Calculated properties

Compound; Symmetry; Method; Theoretical E_g,dir − E_g (G0W0+SOC) [eV]
ordered CdTe0.5Se0.5; P-4m2, No. 115; G₀W₀@r2SCAN (with r2SCAN's spin-orbit coupling added); 0.00